Computed values

Formula & Space group & Theory & Result \\
\hline
Br₂NbSe₂ & P1̄, no. 2 & r2SCAN+rVV10 & second-order elastic constant C11 71.0 GPa; second-order elastic constant C12 34.4 GPa; second-order elastic constant C13 7.9 GPa; second-order elastic constant C22 89.1 GPa; second-order elastic constant C23 9.6 GPa; second-order elastic constant C33 28.2 GPa \\
Al2SbP & P-4m2 & r2SCAN+rVV10 and r2SCAN & second-order elastic constant C11 134 GPa; second-order elastic constant C12 28.5 GPa; second-order elastic constant C13 52.9 GPa; second-order elastic constant C33 108 GPa; second-order elastic constant C44 50.4 GPa; second-order elastic constant C66 27.8 GPa \\
Rb4PdAs2S8 & P-1 & r2SCAN+rVV10 & second-order elastic constant C45 0.5 GPa; second-order elastic constant C46 1.3 GPa; second-order elastic constant C56 -2.0 GPa \\
Ca₂La₃ & R3̄m, no. 166 & r2SCAN & second-order elastic constant C11 45.9 GPa; second-order elastic constant C12 13.2 GPa; second-order elastic constant C13 5.5 GPa; second-order elastic constant C33 47.2 GPa; second-order elastic constant C44 9.5 GPa; second-order elastic constant C14 -5.5 GPa \\
FeN₂Zr₄ & Cmcm, no. 63 & r2SCAN & second-order elastic constant C11 316 GPa; second-order elastic constant C12 103 GPa; second-order elastic constant C13 92.8 GPa; second-order elastic constant C22 314 GPa; second-order elastic constant C23 114 GPa; second-order elastic constant C33 319 GPa \\
Co₅Ga₇Y & Imm2, no. 44 & r2SCAN & second-order elastic constant C11 239 GPa; second-order elastic constant C12 87.3 GPa; second-order elastic constant C13 69.5 GPa; second-order elastic constant C22 232 GPa; second-order elastic constant C23 70.7 GPa; second-order elastic constant C33 254 GPa \\
Cr₂F₈MnZn & C2/m, no. 12 & r2SCAN+U & second-order elastic constant C44 23.1 GPa; second-order elastic constant C55 35.5 GPa; second-order elastic constant C66 10.7 GPa; second-order elastic constant C15 18.2 GPa; second-order elastic constant C25 -2.5 GPa; second-order elastic constant C35 6.9 GPa \\
KCo2Se2 & I4/mmm & r2SCAN & second-order elastic constant C11 96.5 GPa; second-order elastic constant C12 24.3 GPa; second-order elastic constant C13 20.0 GPa; second-order elastic constant C33 62.4 GPa; second-order elastic constant C44 18.8 GPa; second-order elastic constant C66 27.3 GPa \\
Mg7Al22O40 & Cm & r2SCAN & second-order elastic constant C44 99.7 GPa; second-order elastic constant C55 94.1 GPa; second-order elastic constant C66 127 GPa; second-order elastic constant C15 36.0 GPa; second-order elastic constant C25 -38.4 GPa; second-order elastic constant C35 -6.6 GPa \\
Ga₂Mg₃S₆ & R3, no. 146 & r2SCAN & second-order elastic constant C15 0.4 GPa \\
C-type AlP3O9 & Cc & r2SCAN & second-order elastic constant C11 173 GPa; second-order elastic constant C12 42.1 GPa; second-order elastic constant C13 20.8 GPa; second-order elastic constant C22 144 GPa; second-order elastic constant C23 32.1 GPa; second-order elastic constant C33 130 GPa \\
Ga₂Te₂Y₇ & Imm2, no. 44 & r2SCAN & second-order elastic constant C11 95.9 GPa; second-order elastic constant C12 47.6 GPa; second-order elastic constant C13 41.5 GPa; second-order elastic constant C22 99.8 GPa; second-order elastic constant C23 39.3 GPa; second-order elastic constant C33 94.1 GPa \\
AlOZr₆ & R3̄, no. 148 & r2SCAN & second-order elastic constant C11 177 GPa; second-order elastic constant C12 79.9 GPa; second-order elastic constant C13 74.0 GPa; second-order elastic constant C33 215 GPa; second-order elastic constant C44 37.5 GPa; second-order elastic constant C14 7.0 GPa \\
Ti2NbSi & Cmcm & r2SCAN & second-order elastic constant C11 226 GPa; second-order elastic constant C12 94.6 GPa; second-order elastic constant C13 128 GPa; second-order elastic constant C22 295 GPa; second-order elastic constant C23 91.0 GPa; second-order elastic constant C33 266 GPa \\
AlLi₅S₄ & P2₁/m, no. 11 & r2SCAN & second-order elastic constant C44 16.4 GPa; second-order elastic constant C55 21.6 GPa; second-order elastic constant C66 20.7 GPa; second-order elastic constant C15 1.1 GPa; second-order elastic constant C25 -10.6 GPa; second-order elastic constant C35 12.4 GPa \\
ZnMn3O10 & P1 & r2SCAN+U+rVV10 & second-order elastic constant C44 5.5 GPa; second-order elastic constant C66 83.6 GPa; second-order elastic constant C14 0.2 GPa \\